Simulation summary

## Hf5Ag3 (P4/mmm)
DFT (r2SCAN) results
cell volume: 160.7 Å³
number of atoms in the cell: 8
volume per atom: 20.09 Å³

## Co7Ge6V4 (Im-3m)
DFT (LDA) results
unit-cell volume (Z = 2): 405.3 Å³
volume per atom: 11.92 Å³